* WCuAl (space group P3112, no. 151): r2SCAN volume of the conventional unit cell 127.9 Å³, number of atoms in the cell 9
* Zr2Sn (space group Pnma, no. 62): r2SCAN volume of the conventional unit cell 268.1 Å³, number of formula units Z 4
* MnCo2Al (space group Fm-3m): PBEsol volume of the conventional unit cell (16 atoms) 178.0 Å³, volume per atom 11.12 Å³
* ordered Mg0.5Cd0.5Cl (space group P63/mmc, no. 194): r2SCAN+rVV10 volume of the conventional unit cell 213.8 Å³, number of atoms in the cell 8, volume per atom 26.72 Å³
* Zr2HS3Br3 (space group Cm): r2SCAN+rVV10 volume of the conventional unit cell (18 atoms) 456.8 Å³
* Ag2PbSi (space group P63/mmc): r2SCAN volume of the conventional unit cell (8 atoms) 179.4 Å³
* Ru4NiPd3P4 (space group P-43m, no. 215): PBEsol volume of the conventional unit cell 165.0 Å³, number of atoms in the cell 12
* Mg2Zn3S4Se (space group I-4m2, no. 119): PBEsol volume of the conventional unit cell 422.3 Å³, number of formula units Z 2
* Ta2Be (space group I4/mcm, no. 140): r2SCAN volume of the conventional unit cell (Z = 4) 177.0 Å³
* CuCo3 (space group P4/mmm, no. 123): MACE-MPA-0 (machine-learned potential) volume of the conventional unit cell 44.81 Å³, number of formula units Z 1, volume per atom 11.20 Å³
* Cs2NaLaP2 (space group Ibam): r2SCAN volume of the conventional unit cell (24 atoms) 870.5 Å³
* FeZn5 (space group Cmmm, no. 65): r2SCAN volume of the conventional unit cell (12 atoms) 160.7 Å³
* Sr4MgZn3 (space group I4/mmm, no. 139): PET-OMAD-S (machine-learned potential) volume of the conventional unit cell 943.7 Å³, number of formula units Z 4
* As4Se3S3 (space group Cm): r2SCAN+rVV10 volume of the conventional unit cell 466.0 Å³, number of formula units Z 2, volume per atom 23.30 Å³
* BeNi2Si (space group P4/mmm, no. 123): PBEsol volume of the conventional unit cell (Z = 1) 39.19 Å³
* Ta3SnGe5 (space group C2, no. 5): PBEsol volume of the conventional unit cell (Z = 2) 298.5 Å³
* RbCdCl2Br (space group P4/mmm): CHGNet 0.3.0 (machine-learned potential) volume of the conventional unit cell 157.9 Å³, number of formula units Z 1
* Ba3(CN2)2 (space group P-3m1, no. 164): r2SCAN+rVV10 volume of the conventional unit cell 227.5 Å³, number of atoms in the cell 9
* YCo6P4 (space group P-6m2, no. 187): r2SCAN volume of the conventional unit cell 128.9 Å³, number of formula units Z 1
* Pt5Au (space group P4/mmm, no. 123): LDA volume of the conventional unit cell 90.45 Å³, number of atoms in the cell 6, volume per atom 15.07 Å³
* NbSi3C2Ge2 (space group P3m1, no. 156): rev-vdW-DF2 volume of the conventional unit cell (Z = 2) 234.3 Å³
* NbMoCo6 (space group P4/mmm): r2SCAN+rVV10 volume of the conventional unit cell (8 atoms) 93.68 Å³, volume per atom 11.71 Å³
* MgPbS2 (space group P4/mmm, no. 123): r2SCAN volume of the conventional unit cell (Z = 1) 91.23 Å³
* Bi2SbGaTe6 (space group R3m, no. 160): rVV10 volume of the conventional unit cell (hexagonal axes, Z = 3) 1010 Å³